Computed values

Within PBEsol+DMFT, Cr4IrRhSi2 (P-4m2) is found to have a largest lasting moment of a d shell in the paramagnet of 1.410 μB, a largest instantaneous moment of a d shell of 2.340 μB and a mass enhancement of the quasiparticles of 2.247.
Within PBEsol+DMFT, FeGa2 (Fddd) (on the lattice of FeAl2) is found to have a largest lasting moment of a d shell in the paramagnet of 0.163 μB and a largest instantaneous moment of a d shell of 1.748 μB.